Computed values

Formula, Symmetry, Method, Remark, Result
hexagonal Hf3RhPd2Al3, P-62m, PET-OMAD-S (machine-learned potential), -, volume of the unit cell 152.1 Å³; number of atoms in the cell 9
Ag2Hg2Cd, P-3m1, r2SCAN+rVV10, -, unit cell volume 98.45 Å³; number of formula units Z 1
monoclinic K2Pu3S6, C2/m, r2SCAN+rVV10, -, volume of the conventional unit cell (Z = 2) 630.5 Å³; volume per atom 28.66 Å³
rhombohedral AuAgF6, R-3, BEEF-vdW, doubtful: it relaxed to a cell whose proportions differ from the given one's by over 8%, "unit cell volume (hexagonal axes, 24 atoms) 389.8 Å³; volume per atom 16.24 Å³"
orthorhombic Fe5Co3, Cmmm, MEAM (force field), -, conventional cell volume 183.7 Å³; number of formula units Z 2
trigonal Sr2SF2, P-3m1, PBEsol, -, unit-cell volume 101.1 Å³; number of formula units Z 1; volume per atom 20.23 Å³
LaInN2, P4/mmm, PBEsol+D3, -, unit cell volume 61.86 Å³; number of formula units Z 1
tetragonal Hf2ZrTiO8, I-4, MACE-MPA-0 (machine-learned potential), -, conventional cell volume 269.5 Å³; number of atoms in the cell 24
trigonal In2GaAs2Sb, P3m1, r2SCAN, -, unit cell volume (Z = 1) 171.7 Å³
HfMn, Pm-3m, r2SCAN, -, conventional cell volume (2 atoms) 35.56 Å³; volume per atom 17.78 Å³
cubic Rb2LiScF6, Fm-3m, PBEsol, -, unit cell volume (Z = 4) 570.1 Å³; volume per atom 14.25 Å³
Nb4Ni4Si7, I4/mmm, r2SCAN, -, unit cell volume (Z = 4) 784.8 Å³